Task: estimate the DFT (PBEsol) result for YIn2Ga2N5 in #71.
Answer: conventional cell volume 234.0 Å³ and number of formula units Z 2

Task: estimate the DFT (r2SCAN) result for CaPH in #11.
Answer: conventional cell volume 106.5 Å³ and number of formula units Z 2

Q: What does DFT (r2SCAN) give for La6AsS5 in #12?
A: The conventional cell volume is 629.8 Å³ and the number of formula units Z is 2.

Q: What does DFT (r2SCAN) give for NbP3O10 in #14?
A: The conventional cell volume is 834.4 Å³, the number of atoms in the cell is 56 and the volume per atom is 14.90 Å³.

Q: What does PBEsol+U give for CaNiF6 in R-3?
A: The conventional cell volume (hexagonal axes, Z = 3) is 290.1 Å³.

Task: estimate the DFT (r2SCAN) result for Y2RhPt3Al4 in P-4m2.
Answer: conventional cell volume (10 atoms) 180.7 Å³

Task: estimate the DFT (PBEsol) result for Ti3WCo8 in R3m.
Answer: conventional cell volume (hexagonal axes) 419.6 Å³ and number of atoms in the cell 36

Q: What does MACE-MPA-0 (machine-learned potential) give for CdZn5O6 in Cm?
A: The conventional cell volume is 314.7 Å³, the number of atoms in the cell is 24 and the volume per atom is 13.11 Å³.